Computed values

Ga1 Pt2 Sb1 Ti2 in I$\bar{4}$2d, (112) surface, top layer GaSb, then 2 Pt, from the bulk band edges by DFT (r2SCAN) → surface EA 4.2 eV